First-principles data

- tolovkite (IrSbS) (space group P213): DFT-r2SCAN phonon contribution to the entropy (T = 50 K) 5.7 J/(mol K), phonon contribution to the entropy (T = 100 K) 23.4 J/(mol K), phonon contribution to the entropy (T = 200 K) 58.5 J/(mol K), phonon contribution to the entropy (T = 298 K) 84.3 J/(mol K), phonon contribution to the entropy (T = 600 K) 133.8 J/(mol K), phonon contribution to the entropy (T = 1000 K) 171.6 J/(mol K)